Compound & Space group & Functional & Remark & E$_f$ [eV atom⁻¹] & lab value \\
\hline
La3ZnN & P4/mmm & DFT (r2SCAN) & - & -0.78 & - \\
LaAg$_2$Sn$_2$ & I4/mmm & SOGGA11 & - & -0.57 & - \\
ZrTiS$_4$Br$_4$ & C2 & rev-vdW-DF2 & - & -1.34 & - \\
K$_2$InPuCl$_8$ & P2/m & r2SCAN+rVV10 & - & -2.04 & - \\
C9H12ClN & P-1 & r2SCAN+rVV10 & - & -0.10 & - \\
CuAsTe & Pnma & vdW-DF3-opt2 & - & -0.01 & - \\
Sr$_2$Rh$_3$Sb$_4$ & Fmmm & DFT (r2SCAN) & - & -0.69 & - \\
Li2CuVSe2S2 & Cmm2 & DFT (r2SCAN) & - & -0.98 & - \\
MgPdAuIn & F-43m & DFT (r2SCAN) & - & -0.56 & - \\
C$_9$H$_4$MnN$_2$O$_4$ & P2$_1$/c & r2SCAN+rVV10 & - & -0.50 & - \\
Cu$_2$CrSe$_4$ & Aem2 & SevenNet-0 (machine-learned potential) & doubtful: it includes the strain energy of another functional's geometry & -0.16 & - \\
BaLaPt$_2$Zn$_2$ & P-3m1 & MACE-MPA-0 (machine-learned potential) & - & -0.80 & - \\
CaPd$_5$Sn & P4/mmm & DFT (r2SCAN) & - & -0.51 & - \\
Pt$_3$AuB & C2/m & DFT (r2SCAN) & - & -0.21 & - \\
SrAu$_5$Zn & I-4m2 & hybrid DFT (HSE06) & - & -0.41 & - \\
WMo$_2$Si$_6$ & C222 & DFT (r2SCAN) & - & -0.37 & - \\
VPt$_7$ & Fm-3m & LAK & doubtful: it includes the strain energy of another functional's geometry & -0.17 & - \\
TlNi$_8$F$_{24}$ & Pm-3 & DFT (r2SCAN) & - & -1.99 & - \\
ZnGa$_2$TeO$_6$ & C2/c & DFT (r2SCAN) & - & -1.66 & - \\
Cu$_{12}$Zn$_5$Ga$_2$ & C2/m & DFT (r2SCAN) & - & -0.05 & - \\
Hf4C3N & Cmmm & DFT (LDA) & doubtful: it includes the strain energy of another functional's geometry & -1.36 & - \\
SnAsTe3 & P21/m & optB88-vdW & - & -0.08 & - \\
Cr3ZnB & Cmcm & DFT (r2SCAN) & - & -0.09 & - \\
CoAuAg4Sn6 & P-3m1 & hybrid DFT (HSE06) & doubtful: it includes the strain energy of another functional's geometry & 0.09 & - \\
Sc4CS & C2/m & DFT (r2SCAN) & - & -0.97 & - \\
TaAg & Pm-3m & DFT (r2SCAN) & - & 0.66 & - \\
ordered CrSe$_{0.5}$S$_{1.5}$ & P3m1 & r2SCAN+rVV10 & - & -0.66 & - \\
Ba$_2$AgIn & P4/mmm & DFT (r2SCAN) & - & -0.37 & - \\
CsRb$_2$InSb$_2$ & Ibam & r2SCAN+rVV10 & - & -0.56 & - \\
zinc blende copper monobromide & - & HSE06+D3 & - & -0.39 & formation enthalpy -0.539 eV/atom (298 K) \\
Ba$_2$PtBi$_6$ & P-3m1 & r2SCAN+rVV10 & - & -0.54 & - \\
Ca$_2$NiLi$_3$Ga$_4$ & P-4m2 & MACE-MPA-0 (machine-learned potential) & - & -0.30 & - \\